First-principles data

Calculations on Y3Ag3TiS8 in R-3m with DFT (r2SCAN) (remark: has imaginary modes) yield a static dielectric constant κ of 34.2.
Calculations on LiBa4Ta3O12 in P63mc with PBE0 yield a static dielectric constant κ of 38.7. Measurements on LiBa4Ta3O12 (8H) find a static permittivity of 28 (polycrystal, 298 K).
With DFT (PBEsol), we obtain for CdSiP2 in I-42d (under uniaxial strain of +3.6% in the [110] direction) (remark: doubtful) a static dielectric constant κ of 13.8.
Calculations on Ba2Bi2O2Se3 in C2/m with r2SCAN and r2SCAN+rVV10 yield a static dielectric constant κ of 39.2.
Calculations on NaC9H7O7 in P-1 with r2SCAN+D3(BJ) yield a static dielectric constant κ of 4.4.
With r2SCAN+U+rVV10 and HSE06, we obtain for Cs3MnCl5 in I4/mcm a static dielectric constant κ of 6.0.
Calculations on Na3Lu(PO4)2 in Pnnm with r2SCAN0 yield a static dielectric constant κ of 13.7.
With r2SCAN+rVV10, we obtain for Li2ZnGeO4 in Pc a static dielectric constant κ of 6.5.
With DFT (r2SCAN), we obtain for Rb3Lu(PO4)2 in P-3m1 (remark: has imaginary modes) a static dielectric constant κ of 10.6.
Calculations on Cd3Zn2Te5 in I-4m2 with DFT (PBEsol) (remark: doubtful) yield a static dielectric constant κ of 12.1.
Calculations on Li4LuSc3C2O4 in R3m with DFT (r2SCAN) yield a static dielectric constant κ of 47.5.
Calculations on Mg2P2Se6 in R-3 with r2SCAN and r2SCAN+rVV10 yield a static dielectric constant κ of 8.7.
With r2SCAN+D3(BJ), we obtain for Na2BaSnO4 in I-42m a static dielectric constant κ of 11.7.
With r2SCAN and r2SCAN+rVV10, we obtain for SrMgTe2 in R-3m a static dielectric constant κ of 14.5.
Calculations on NaRa2O6Cl in Fm-3m with DFT (PBEsol) (remark: doubtful) yield a static dielectric constant κ of 13.3.
With hybrid DFT (HSE06), we obtain for CaZn2Ti2Nb2O12 in R-3 a static dielectric constant κ of 26.2.
Calculations on SrCo(AsO4)(OH) in P212121 with r2SCAN+U and HSE06 yield a static dielectric constant κ of 8.3.
Calculations on half-Heusler LiGaSi with DFT (r2SCAN) yield a static dielectric constant κ of 19.8.
Calculations on Ba2ScGaS5 in Cmc21 with r2SCAN and r2SCAN+rVV10 yield a static dielectric constant κ of 12.7.
With DFT (PBEsol), we obtain for MgZn5S4Se2 in P3m1 (biaxial ε∥ = +1%, (0001) plane) a static dielectric constant κ of 9.2.
Calculations on Y3ONS2 in C2/m with DFT (r2SCAN) yield a static dielectric constant κ of 14.0.
With DFT (PBEsol), we obtain for AlGaAsSb in Cc (remark: doubtful) a static dielectric constant κ of 15.1.
Calculations on Ca2OTe in P4/nmm with r2SCAN+D4 yield a static dielectric constant κ of 13.0.
With DFT (r2SCAN), we obtain for MgSeO3 in Pnma a static dielectric constant κ of 9.3.
Calculations on Al2GaP3 in R3 with r2SCAN+D3(BJ) yield a static dielectric constant κ of 10.1.
Calculations on RbGd2CuSe4 in Cmcm with r2SCAN+rVV10 and PBEsol yield a static dielectric constant κ of 15.4.
With DFT (PBEsol), we obtain for Zr4N2O5 in I4cm (biaxial ε∥ = -1%, (110) plane) a static dielectric constant κ of 25.8.
With DFT (r2SCAN), we obtain for Li4Ga3Si3O12Cl sodalite a static dielectric constant κ of 5.4.
With DFT (r2SCAN), we obtain for In2P2S2Te5Se in P1 (under uniaxial strain of -0.5% in the [010] direction) (remark: doubtful) a static dielectric constant κ of 12.6.
With r2SCAN+D3, we obtain for alpha-SnSe a static dielectric constant κ of 29.4. Experimentally, it has a static permittivity of 45 (orthorhombic, distorted NaCl).
Calculations on La2YInO6 in P21/c with DFT (r2SCAN) yield a static dielectric constant κ of 28.3.
With DFT (PBEsol), we obtain for K2CaCl4 in C2/m a static dielectric constant κ of 6.6.